Calculated properties

Compound	Space group	Theory	Interband ε2 (0.5 eV)	Interband ε2 (0.75 eV)	Interband ε2 (1 eV)	Interband ε2 (1.25 eV)	Interband ε2 (1.5 eV)	Interband ε2 (2 eV)
Sc8CTe3Se3	R-3m	r²SCAN	21	28	25	16	13	7.1